crystal & space group & case & method & result \\
\hline
ordered In$_{0.25}$Al$_{0.75}$Sb & #215 & In 3d5/2 core electrons & HSE & core-electron binding energy (CEBE) measured from the VB top 441.30 eV \\
stannite-type Cu$_2$ZnSiTe$_4$ & - & Te 3d core electrons, reference: NiTe2, in space group 164 & r²SCAN & core-electron binding energy (CEBE) measured from the VB top 573.15 eV; core-level shift 0.53 eV; initial-state CLS -0.34 eV; screening correction to the initial-state core-level shift 0.87 eV \\
BaCoOS & #63 & Ba 3d5/2 core electrons & HSE & core-electron binding energy (CEBE) measured from the VB top 774.53 eV \\
ordered Ga$_{0.25}$Al$_{0.75}$Sb & #215 & Al 2p core electrons, reference: aluminium, in space group 225 & r²SCAN & core-electron binding energy (CEBE) measured from the VB top 72.86 eV; core-level shift 0.16 eV; initial-state CLS -0.20 eV; screening correction to the initial-state core-level shift 0.36 eV \\
ordered GaAs$_{0.25}$P$_{0.75}$ & #215 & P 2p core electrons, reference: CoP, in space group 62 & r²SCAN & core-electron binding energy (CEBE) measured from the VB top 128.06 eV; core-level shift -1.44 eV; initial-state CLS -1.89 eV; screening correction to the initial-state core-level shift 0.44 eV \\
Ba$_3$P$_4$ & #43 & Ba 3d core electrons, reference: barium, in space group 229 & r²SCAN & core-electron binding energy (CEBE) measured from the VB top 779.74 eV; core-level shift -0.76 eV; initial-state CLS -1.63 eV; screening correction to the initial-state core-level shift 0.87 eV \\
Al3BN4 & Cm & B 1s core level & HSE & core-electron binding energy (CEBE) measured from the VB top 188.81 eV \\
tetragonal yttrium oxyfluoride & - & F 1s core electrons & HSE & core-electron binding energy (CEBE) measured from the VB top 681.71 eV \\
spinel ZnGa2O4 & Fd-3m & Zn 2p core level, reference: zinc, in space group 194 & r²SCAN & core-electron binding energy (CEBE) measured from the VB top 1019.34 eV; core-level shift -2.46 eV; initial-state CLS -4.65 eV; screening correction to the initial-state core-level shift 2.19 eV \\
Te$_4$O$_9$ & #148 & Te 3d5/2 core electrons & HSE & core-electron binding energy (CEBE) measured from the VB top 570.91 eV \\
Ba$_3$SrTi$_4$O$_{12}$ & #107 & Sr 3d5/2 core electrons & HSE & core-electron binding energy (CEBE) measured from the VB top 129.90 eV \\
2H-silicon carbide & - & Si 2p3/2 core electrons & HSE & core-electron binding energy (CEBE) measured from the VB top 98.94 eV \\